BrCl [P2_1/c]
functional: r²SCAN+D3(BJ)
average Br-site bond length (first coordination sphere): 2.170 Å